DFT results

r2SCAN+rVV10 gives monoclinic K3NpSb2Se6 in C2/m a barycentre of the filled part of the Sb 5s band referenced to the valence band edge E_v of -8.49 eV, a per-atom electron population of the occupied Sb(5p) states of 2.3, a per-atom electron population of the occupied Se(4p) states of 4.8 and a barycentre of the filled part of the Se 4p band referenced to the valence band edge E_v of -2.66 eV.